DFT results

Formula	Symmetry	Case	Functional	Result
NbCrMnGa	F-43m	-	r2SCAN+SOC	mL(Nb) with spins along the a direction -0.017 μ_B; mL(Cr) with spins along the a direction -0.013 μ_B; mL(Mn) with spins along the a direction 0.006 μ_B
ReO3-type ScF3	-	-	DFT (r2SCAN)	elastic tensor component C11 258 GPa; elastic tensor component C12 18.9 GPa; elastic tensor component C44 18.9 GPa
RbNa2SbS4	I-42m	-	hybrid DFT (HSE06)	theoretical band-gap energy 3.52 eV
HfAl2F8	C2/m	+2% biaxial strain in (010), no Poisson relaxation	hybrid DFT (HSE06)	theoretical band-gap energy 4.00 eV
Na7BiMg2HgTeO12	C2	-	DFT (r2SCAN)	κph,a (300 K, r2SCAN BTE) 2.29 W/m·K; κL along b at 300 K (r2SCAN, phonon BTE) 2.08 W/m·K; κL along c at 300 K (r2SCAN-BTE) 2.64 W/m·K; cutoff MFP giving half of the total lattice thermal conductivity at 300 K by the BTE with the r2SCAN meta-GGA 27.9 nm; isotopically pure average lattice thermal conductivity at 300 K (r2SCAN, BTE) 2.37 W/m·K; relative weight of four-phonon processes in the scattering of heat-conducting phonons at 300 K (r2SCAN Boltzmann transport) 8.7 %
CaCo2SbN	Cmcm	-	DFT (r2SCAN)	bulk modulus B 90 GPa
ordered MgS0.25Te0.75	Cm	-	PET-OMat-S (machine-learned potential)	GH 13.93 GPa; polycrystalline Young's modulus (Hill) 37.21 GPa; polycrystalline Poisson's ratio ν (Hill average) 0.335; aggregate compressional wave velocity VP 4.066 km s⁻¹; transverse acoustic velocity vT in polycrystalline form 2.024 km s⁻¹; Debye temperature from elastic constants 214.7 K
Ba2SrCaAu	P4/mmm	-	DFT (r2SCAN)	N_5d(EF) of Ba in states/(eV·Ba atom) 0.80; N_4d(EF) of Sr in states/(eV·Sr atom) 0.56; N_3d(EF) of Ca in states/(eV·Ca atom) 0.52; N_5d(EF) of Au in states/(eV·Au atom) 0.026
Mg2Zn3SeS4	I-4m2	-	hybrid DFT (HSE06)	cell volume per atom 21.7 Å³ per atom
NaLi2AlH6	R3	-	DFT (r2SCAN)	formation energy from the elements -0.30 eV per atom
double perovskite Ba2NiMoO6	Fm-3m	-	r2SCAN+U	highest pure quadrupole resonance frequency of oxygen 0.669 MHz
CaPS3	R-3	two-dimensional structure, 1-layer	r2SCAN+D4	cleavage energy Ecl 0.20 J/m2
Mg30SnVO32	P4/mmm	-	r2SCAN+U	average atomic basin volume of magnesium from Bader analysis 4.5 Å3; average atomic basin volume of tin from Bader analysis 14.8 Å3; average atomic basin volume of vanadium from Bader analysis 9.5 Å3; average atomic basin volume of oxygen from Bader analysis 14.2 Å3
MgPd2Ag6	C2/m	-	DFT (r2SCAN)	n(Pd 4d) per atom summed over filled states 9.6; occupied Pd 4d band center relative to the Fermi level -2.38 eV; n(Ag 4d) per atom summed over filled states 9.9; occupied Ag 4d band center relative to the Fermi level -4.81 eV
LaMg4Al2	Cmmm	-	DFT (r2SCAN)	bulk modulus B 49 GPa
rhombohedral Bi2Se3	-	Se_i defect, in the growth limit that most favours this defect	r2SCAN+rVV10 with HSE06 band edges	formation energy E_f of the defect with charge +4 for a Fermi level at the top of the valence band 1.16 eV; formation energy E_f of the defect with charge +3 for a Fermi level at the top of the valence band 1.39 eV; formation energy E_f of the defect with charge +2 for a Fermi level at the top of the valence band 0.99 eV; formation energy E_f of the defect with charge +1 for a Fermi level at the top of the valence band 1.40 eV; formation energy E_f of the defect with charge 0 for a Fermi level at the top of the valence band 1.41 eV; formation energy E_f of the defect with charge -2 for a Fermi level at the top of the valence band 3.71 eV